First-principles data

RuIrF6 (R-3, #148) by r2SCAN meta-GGA => ruthenium 4d occupation number per atom 6.0, occupied Ru 4d band centre relative to the VBM -2.25 eV, iridium 5d occupation number per atom 6.9, occupied Ir 5d band centre relative to the VBM -2.33 eV, fluorine 2p occupation number per atom 5.5, occupied F 2p band centre relative to the VBM -5.94 eV
Y3Au7Si4 (C2/m) by r2SCAN meta-GGA => yttrium 4d occupation number per atom 2.2, occupied Y 4d band centre relative to EF -3.03 eV, gold 5d occupation number per atom 9.6, occupied Au 5d band centre relative to EF -5.40 eV, silicon 3p occupation number per atom 3.2, occupied Si 3p band centre relative to EF -3.77 eV
WFeSi (F-43m, #216) by r2SCAN meta-GGA => tungsten 5d occupation number per atom 4.9, occupied W 5d band centre relative to the VBM -2.65 eV, iron 3d occupation number per atom 7.0, occupied Fe 3d band centre relative to the VBM -1.92 eV, silicon 3p occupation number per atom 3.0, occupied Si 3p band centre relative to the VBM -3.50 eV
CuTaO3 (Pnma, #62) by r2SCAN meta-GGA => copper 3d occupation number per atom 9.7, occupied Cu 3d band centre relative to the VBM -0.79 eV, tantalum 5d occupation number per atom 2.4, occupied Ta 5d band centre relative to the VBM -6.17 eV, oxygen 2p occupation number per atom 5.0, occupied O 2p band centre relative to the VBM -5.16 eV
Cu2MnGaS4 (I-42m) by r2SCAN meta-GGA => gallium 4p occupation number per atom 1.7, sulfur 3p occupation number per atom 4.8, occupied S 3p band centre relative to EF -3.73 eV
Cs4U3Si4O17 (Cm, #8) by r2SCAN+U => cesium 5p occupation number per atom 5.9, occupied Cs 5p band centre relative to the VBM -8.73 eV, uranium 6d occupation number per atom 1.5, occupied U 6d band centre relative to the VBM -5.24 eV, uranium 5f occupation number per atom 2.6, occupied U 5f band centre relative to the VBM -2.31 eV
NaAu3HfTe4 (P-43m, #215) by r2SCAN+rVV10 => tellurium 5p occupation number per atom 4.5, occupied Te 5p band centre relative to the VBM -3.04 eV
PtAuF6 (P-1) by r2SCAN meta-GGA => platinum 5d occupation number per atom 7.4, occupied Pt 5d band centre relative to the VBM -3.56 eV, gold 5d occupation number per atom 9.2, occupied Au 5d band centre relative to the VBM -2.10 eV, fluorine 2p occupation number per atom 5.5, occupied F 2p band centre relative to the VBM -4.05 eV
ScZrCu4Al2 (P4/mmm, #123) by r2SCAN meta-GGA => aluminum 3p occupation number per atom 2.8, occupied Al 3p band centre relative to EF -3.16 eV
Pd3Au2Zn4 (C2/m, #12) by r2SCAN meta-GGA => palladium 4d occupation number per atom 9.6, occupied Pd 4d band centre relative to EF -2.96 eV, gold 5d occupation number per atom 9.8, occupied Au 5d band centre relative to EF -5.10 eV, zinc 3d occupation number per atom 10, occupied Zn 3d band centre relative to EF -7.61 eV
Y3Pd2Sn4 (C2/m) by r2SCAN meta-GGA => tin 5p occupation number per atom 2.9, occupied Sn 5p band centre relative to EF -2.86 eV
Zr8MnGa2 (Immm, #71) by r2SCAN meta-GGA => zirconium 4d occupation number per atom 3.1, occupied Zr 4d band centre relative to EF -1.54 eV, manganese 3d occupation number per atom 5.9, occupied Mn 3d band centre relative to EF -1.85 eV, gallium 4s occupation number per atom 1.2, occupied Ga 4s band centre relative to EF -6.70 eV